DFT results

NpInTl2I6 [R3]
functional: r²SCAN+rVV10
atomization energy per atom: 3.00 eV atom⁻¹
D_calc: 5.52 g/cm^3
SOC-corrected formation energy: -0.837 eV atom⁻¹

AlCuRuNb [F-43m]
functional: r²SCAN-L
calculated energy gap: 0.00 eV

BiInAu4 [F-43m]
functional: HSE06
calculated energy gap: 0.00 eV

Cd6Te5Se [Cm]
functional: MACE-MPA-0 (machine-learned potential)
minimum optical phonon frequency ω_min at the Γ point (imaginary modes negative): 24.93 cm-1

PtCo2 [Immm]
functional: r²SCAN
bare conduction-electron plasma energy Ep: 6.61 eV
lowest bare plasma energy over all polarisations: 6.20 eV
quasi-static Q_LSPR (−ε1/ε2) at 633 nm: 0.36
αs (opaque sample): 29 %
VLT (10 nm film): 17 %
spectral extent of optical hyperbolicity: 0.00 eV

GaRu2P [P4/mmm]
functional: r²SCAN
elastic tensor component C11: 480 GPa
elastic tensor component C12: 117 GPa
elastic tensor component C13: 156 GPa
elastic tensor component C33: 384 GPa
elastic tensor component C44: 67.5 GPa
elastic tensor component C66: 53.8 GPa

(4 0 -1) TeBr surface [C2/m]
functional: r²SCAN+rVV10
E_surf: 0.17 J m-2

(0 0 1) GaNiMg surface [P4/nmm], no spin
functional: PBEsol
WF: 3.32 eV

MnMg14CaO16 [P4/mmm]
functional: r²SCAN+U shifted to the HSE06 gap
direct absorption edge (α = 1 μm⁻¹): 5.42 eV
calculated optical absorption onset relative to Eg: 1.33 eV
direct absorption edge (α = 10 μm⁻¹): 6.61 eV
direct contribution to the absorption coefficient at 589 nm: 0.00 per μm
ideal solar conversion efficiency of a 0.5 micron thick PV cell without phonon-assisted absorption: 0.0 %

Ni6AsSe2 [P-62m]
functional: PBEsol
cell volume per atom: 12.4 Å^3/atom

BeLi2I4 [I-42m]
functional: r²SCAN+rVV10
effective mass of electrons in the (001) plane: 0.53 m₀
electron effective mass along [001]: 0.63 m₀

Mg3PtIn [Pmmn]
functional: r²SCAN
bulk modulus: 66 GPa